r²SCAN+rVV10 run on BBrO3Pb2 (P321) finished: net magnetic moment = 0.00 μB/formula unit
r2SCAN meta-GGA run on intermetallic ScHf3Zr2 (P6mm) finished: net magnetic moment = 0.00 μB/formula unit
DFT (PBE) run on titanium tin nitride Ti3SnN (Pm-3m) finished: net magnetic moment = 1.89 μB/formula unit
r2SCAN meta-GGA run on mercury beryllium telluride HgBeTe2 (I-42d) finished: net magnetic moment = 0.00 μB/formula unit
r2SCAN meta-GGA run on NdMoBO6 (P21/c) (remark: 4f moments left out) finished: net magnetic moment = 0.00 μB/formula unit
PW91 run on MnVC2 (Amm2) (remark: another spin order may be lower) finished: net magnetic moment = 0.70 μB/formula unit
HSE06 hybrid DFT run on potassium silicide (KSi) (P-43n) finished: net magnetic moment = 0.00 μB/formula unit
r2SCAN meta-GGA run on Ba2Ge2HF (R3m) finished: net magnetic moment = 0.00 μB/formula unit
r2SCAN meta-GGA run on AgBa4K3Nb4O24Zr4 (P-43m) finished: net magnetic moment = 0.00 μB/formula unit
r²SCAN+U run on bismuth magnesium manganese oxide Bi2MgMnO6 (C2/c) finished: net magnetic moment = 0.00 μB/formula unit
r²SCAN+rVV10 run on Au2Co2TeO6 (C2/m) (remark: another spin order may be lower) finished: net magnetic moment = 5.99 μB/formula unit
r²SCAN+U run on cesium chromium titanium chloride Cs2CrTiCl6 (C2/m) (remark: the magnetic order is undecided) finished: net magnetic moment = 0.00 μB/formula unit
HSE06 hybrid DFT run on Cs2VP2 (Ibam) finished: net magnetic moment = 0.00 μB/formula unit
DFT (PBEsol) run on intermetallic Y2Co2In (Immm) finished: net magnetic moment = 0.40 μB/formula unit
r²SCAN+rVV10 run on GdAuTe2 (P-421m) finished: net magnetic moment = 0.00 μB/formula unit
DFT (PBEsol) run on magnesium cobalt oxide MgCoO2 (P3m1) (remark: not the ground state) finished: net magnetic moment = 2.93 μB/formula unit
r2SCAN meta-GGA run on manganese iron cobalt boride MnFe2CoB2 (Cm) (remark: another spin order may be lower) finished: net magnetic moment = 9.12 μB/formula unit
r2SCAN meta-GGA run on B2BaO6Sn (P63/m) finished: net magnetic moment = 0.00 μB/formula unit
DFT (PBE) run on skutterudite cobalt triantimonide finished: net magnetic moment = 0.00 μB/formula unit
r2SCAN meta-GGA run on copper titanium selenide CuTiSe2 (R3m) (remark: the magnetic order is undecided) finished: net magnetic moment = 1.0 μB/formula unit
DFT (PBEsol) run on chromium iron oxide CrFe3O6 (R3) (remark: other calculations of this phase find no net moment) finished: net magnetic moment = 2.0 μB/formula unit
PBE+U run on indium chromium manganese oxide In2CrMnO6 (P21/c) (remark: another spin order may be lower) finished: net magnetic moment = 7.0 μB/formula unit
DFT (PBEsol) run on intermetallic IrMn3Ag2 (Pm) (remark: another spin order may be lower) finished: net magnetic moment = 3.37 μB/formula unit
r2SCAN meta-GGA run on ThCr2Si2-type Co2P2Sr (remark: the magnetic order is undecided) finished: net magnetic moment = 1.11 μB/formula unit